First-principles data

According to r2SCAN meta-GGA, Sc3Ta2WC6 (C2/m, no. 12) has a mean interband ε2 from 800 to 2500 nm of 13.

According to r2SCAN meta-GGA, Rh3Cu5 (R-3m) has a mean interband ε2 from 800 to 2500 nm of 58.

According to r2SCAN meta-GGA, Ni21Zn2B20 (I4/mmm) has a mean interband ε2 from 800 to 2500 nm of 30.

At the r2SCAN meta-GGA level, ZrPdAu4 (C2/m) shows a mean interband ε2 from 800 to 2500 nm of 37.

At the r2SCAN meta-GGA level, Tb5Si3B (P63/mcm, no. 193) shows a mean interband ε2 from 800 to 2500 nm of 25.

At the r²SCAN+rVV10 level, RbSnGeTe3 (Cmcm) shows a mean interband ε2 from 800 to 2500 nm of 4.9.

According to r2SCAN meta-GGA, Au14InSn (P4/mmm, no. 123) has a mean interband ε2 from 800 to 2500 nm of 25.

According to r2SCAN meta-GGA, Ag3Au2Zn3 (Pmmm) has a mean interband ε2 from 800 to 2500 nm of 21.

At the r2SCAN meta-GGA level, Y3ZrAl8 (P3m1) shows a mean interband ε2 from 800 to 2500 nm of 37.